First-principles data

We ran r2SCAN meta-GGA on O6 Pb2 Sb1 Y1 [No. 15] and found that its quadrupole coupling size (Sb) is 45.6 MHz and its highest NQR line (Sb) is 13.5 MHz.
When B5P3Sb2 [R3m] is calculated with r2SCAN+SOC, the calculated band gap is 0.18 eV.
We ran r2SCAN meta-GGA on Ga9 Ni2 Sr1 [No. 191] and found that its plasma frequency is 4.39 eV, its rms Fermi velocity is 6.16 ×10⁵ m/s, its resistivity times mean free path is 16.8 ×10⁻¹⁶ Ω m², its lowest plasma frequency is 4.27 eV, its highest plasma frequency is 4.61 eV and its resistivity times mean free path along best axis is 15.5 ×10⁻¹⁶ Ω m².
We ran r2SCAN meta-GGA on Ca5 O14 V3 [No. 176] and found that its net magnetic moment is 0.05 μB/atom.
We ran DFT (PBEsol) on Fe2 Ni3 Pt1 [No. 166] and found that its net magnetic moment is 1.24 μB/atom.
We ran r2SCAN meta-GGA on Na2 O6 Pu1 Sc1 [No. 148] and found that its energy above hull is 33 meV/atom, its cohesive energy is 5.30 eV/atom, its density is 5.64 g/cm³ and its formation energy with spin-orbit coupling is -2.725 eV/atom.
We ran DFT-LDA on Co1 Ge1 Nb1 [No. 216] and found that its static dielectric constant is 33.0.
We ran HSE06 + SOC on electrons as charge carriers in indium monotelluride [No. 160] and found that its Seebeck coefficient at 600 K (doping 1e+18 per cm³) is -531 μV/K, its Seebeck coefficient at 600 K (doping 1e+19 per cm³) is -335 μV/K, its Seebeck coefficient at 600 K (doping 1e+20 per cm³) is -158 μV/K and its Seebeck coefficient at 600 K (doping 1e+21 per cm³) is -57 μV/K.